crystal, space group, method, result, expt.
CeIr2B2, Fddd, DFT (PBE), ρ 12.03 g/cm3; E_hull (compound itself excluded from the hull) -21 meV per atom; cohesive energy E_c 7.02 eV per atom; total DOS at the Fermi energy 1.14 per eV per atom, -
cubic zinc telluride, -, DFT (PBEsol), ρ 5.74 g/cm3, density 5.65 g/cm³
Nb3Ir3Ga2As, I-4m2, DFT (r2SCAN), ρ 10.97 g/cm3; E_hull (compound itself excluded from the hull) 33 meV per atom; cohesive energy E_c 6.10 eV per atom; total DOS at the Fermi energy 0.79 per eV per atom, -
ZrBi2, I4/mcm, DFT (r2SCAN), ρ 10.56 g/cm3; E_hull (compound itself excluded from the hull) 11 meV per atom; cohesive energy E_c 3.76 eV per atom; total DOS at the Fermi energy 0.22 per eV per atom, -
ordered Zr0.5Ti0.5O2, Pnc2, DFT (PBEsol), ρ 5.01 g/cm3, "Zr0.5Ti0.5O2 (orthorhombic, Pbcn): density 5.15 g/cm³ (theoretical density from unit cell)"
In2CrGeO8, Amm2, DFT (PBE), ρ 4.79 g/cm3; E_hull (compound itself excluded from the hull) 25 meV per atom; cohesive energy E_c 4.70 eV per atom, -
CuNiO2, P3_121, DFT (r2SCAN), ρ 6.86 g/cm3; E_hull (compound itself excluded from the hull) 49 meV per atom; cohesive energy E_c 4.47 eV per atom, -
Li2NdTe2, P-3m1, DFT (r2SCAN), ρ 5.14 g/cm3; E_hull (compound itself excluded from the hull) 9 meV per atom; total DOS at the Fermi energy 0.22 per eV per atom, -
LiCo2Ge, Fm-3m, DFT (r2SCAN), ρ 7.71 g/cm3; cohesive energy E_c 3.80 eV per atom; total DOS at the Fermi energy 0.373 per eV per atom, -
PtAuSn2, P-3m1, DFT (r2SCAN), ρ 12.16 g/cm3; E_hull (compound itself excluded from the hull) 12 meV per atom; cohesive energy E_c 4.26 eV per atom; total DOS at the Fermi energy 0.45 per eV per atom, -
SrTi3Sn5, P6/mmm, DFT (r2SCAN), ρ 6.32 g/cm3; E_hull (compound itself excluded from the hull) 72 meV per atom; cohesive energy E_c 3.95 eV per atom; total DOS at the Fermi energy 0.54 per eV per atom, -
Pt3Bi, Pm-3m, DFT (PBE), ρ 18.10 g/cm3; E_hull (compound itself excluded from the hull) 165 meV per atom; cohesive energy E_c 4.76 eV per atom; total DOS at the Fermi energy 0.85 per eV per atom, -
defect chalcopyrite cobalt thiogallate, -, DFT (r2SCAN), ρ 3.75 g/cm3; E_hull (compound itself excluded from the hull) -17 meV per atom; cohesive energy E_c 3.92 eV per atom, -
Y3PbS4, Pm-3m, DFT (PBEsol), ρ 5.771 g/cm3; mean distance to the closest neighbouring atom 2.788 Å; unit cell dimension a 5.575 Å; average distance between Y and its 6 nearest neighbours 2.788 Å; average distance between Pb and its 6 nearest neighbours 2.788 Å, -
LaRhC2, Amm2, DFT (r2SCAN), ρ 7.33 g/cm3; E_hull (compound itself excluded from the hull) 22 meV per atom; cohesive energy E_c 6.58 eV per atom; total DOS at the Fermi energy 0.15 per eV per atom, -
ordered Sn0.5Ge0.5Te, R3m, r2SCAN+rVV10, ρ 6.27 g/cm3; E_hull (compound itself excluded from the hull) 23 meV per atom; cohesive energy E_c 3.28 eV per atom, -